First-principles data

Compound & Space group & Functional & Spin contribution to the V magnetic moment [Bohr magnetons] \\
\hline
triclinic V4O7 (vanadium oxide) & P-1 & vdW-DF3-opt2 & 1.24 \\